Computed values

MgY2SiO6 [R-3, #148]; r²SCAN; calculated lowest direct bandgap 5.869 eV
CeZrN2Te [P21/m, #11]; r²SCAN; effective hole mass parallel to b 0.27 mₑ; hole effective mass m_h* at 17° to the [101] axis 1.2 mₑ; hole effective mass m_h* at 10° to the [10−1] axis 2.3 mₑ
Er2OBr3 [C2/m]; r2SCAN+rVV10; in-plane effective electron mass m*_e,∥ 1.6 mₑ; electron density-of-states effective mass 2.5 mₑ; effective density of states for electrons at room temperature 1e+20 per cm³; splitting between the lowest and second-lowest conduction bands 0.58 eV; hole effective mass 10 mₑ; effective hole mass in the layer plane 7.3 mₑ
MnPtCuGa [F-43m, #216]; r2SCAN + spin-orbit coupling; m_L(Mn) with spins along the a direction 0.018 Bohr magnetons; m_L(Pt) with spins along the a direction 0.023 Bohr magnetons
Ba2SnSbAs [P21/m]; r2SCAN+rVV10; stiffness coefficient c44 5.8 GPa; stiffness coefficient c55 10.8 GPa; stiffness coefficient c66 6.0 GPa; stiffness coefficient c15 5.4 GPa; stiffness coefficient c25 -1.3 GPa; stiffness coefficient c35 -3.5 GPa
Cu2CdSiSeS3 [Cm, #8], conduction electrons; r2SCAN + spin-orbit coupling; Seebeck coefficient (1e+18 cm⁻³ doping, 900 K) -438 uV/K; Seebeck coefficient (1e+19 cm⁻³ doping, 900 K) -248 uV/K; Seebeck coefficient (1e+20 cm⁻³ doping, 900 K) -104 uV/K
KHoS2 (10-14) [R-3m] on an arsenic triselenide (010) [P21/c] substrate; r2SCAN+rVV10; separation work 0.385 J/m2; d_min (film–substrate) 3.15 Å; interface dipole -0.433 eV
Cu2GaAlSe2S2 [C2, #5], S vacancy; r2SCAN with HSE06 band edges; ZPL position for hole capture by a center of charge -1 1.55 eV; lattice relaxation energy for hole capture by the -1 charge state 0.25 eV; luminescence band maximum for radiative capture of a hole by the defect with charge -1 1.30 eV; free-to-bound emission linewidth at room temperature (hole capture in charge state -1) 0.27 eV
Ca2GaVO6 [P21/c]; r²SCAN; √⟨u²⟩ per Cartesian component for Ca at 0 K 0.049 Å; √⟨u²⟩ per Cartesian component for Ga at 0 K 0.036 Å; √⟨u²⟩ per Cartesian component for V at 0 K 0.038 Å; √⟨u²⟩ per Cartesian component for O at 0 K 0.056 Å
K3IrO4 [I4/mmm, #139]; HSE; calculated minimum direct energy gap 1.57 eV
skutterudite PrRu4Sb12; r²SCAN; antimony electric field gradient (EFG) asymmetry parameter 0.42; magnitude of C_Q(Sb) 250 MHz; maximum antimony nuclear quadrupole resonance (NQR) frequency 72.6 MHz
Ba2P7Cl [P21/m, #11], p-type conduction; HSE06 + spin-orbit coupling; Seebeck coefficient (1e+18 cm⁻³ doping, 600 K) 633 uV/K; Seebeck coefficient (1e+19 cm⁻³ doping, 600 K) 435 uV/K; Seebeck coefficient (1e+20 cm⁻³ doping, 600 K) 243 uV/K; Seebeck coefficient (1e+21 cm⁻³ doping, 600 K) 72 uV/K